{"formula": "monoclinic HfO₂", "case": "La atom occupying a Hf lattice site adjacent to a Sc atom occupying a Hf lattice site", "xc": "HSE", "remark": "the host may rearrange around La_Hf–Sc_Hf(+1); a lower state of La_Hf–Sc_Hf(+1) may be missing; the host may rearrange around La_Hf–Sc_Hf(0)", "transition level above valence band (+1/0) [eV]": 0.66, "transition level below conduction band (+1/0) [eV]": 5.02}